At the DFT (r2SCAN) level, Ti<sub>2</sub>MnIr<sub>2</sub>CuAl<sub>2</sub> [P-4m2] shows an energy above hull of 0.0 meV/atom, a cohesive energy of 5.50 eV/atom, a states at Fermi level of 0.28 per eV per atom, an unenhanced Sommerfeld coefficient of 5.36 mJ/(mol K²), a density of 9.98 g/cm³ and a formation energy with spin-orbit coupling of -0.756 eV/atom.
According to DFT (r2SCAN), La<sub>4</sub>Pd<sub>5</sub>Cu<sub>2</sub> [P2/m] has an energy above hull of 20 meV/atom, a cohesive energy of 4.70 eV/atom, a states at Fermi level of 0.50 per eV per atom, an unenhanced Sommerfeld coefficient of 13.0 mJ/(mol K²) and a density of 8.27 g/cm³.
According to DFT (r2SCAN), Ba6Au2As [Pnnm] has an energy above hull of 55 meV/atom, a cohesive energy of 3.14 eV/atom, a states at Fermi level of 0.82 per eV per atom, an unenhanced Sommerfeld coefficient of 17.37 mJ/(mol K²), a density of 4.78 g/cm³ and a formation energy with spin-orbit coupling of -0.697 eV/atom.
At the DFT (r2SCAN) level, Y<sub>3</sub>IrAu<sub>2</sub> [P4/mmm] shows an energy above hull of 27 meV/atom, a cohesive energy of 5.29 eV/atom, a states at Fermi level of 0.58 per eV per atom, an unenhanced Sommerfeld coefficient of 8.16 mJ/(mol K²), a density of 10.74 g/cm³ and a formation energy with spin-orbit coupling of -0.912 eV/atom.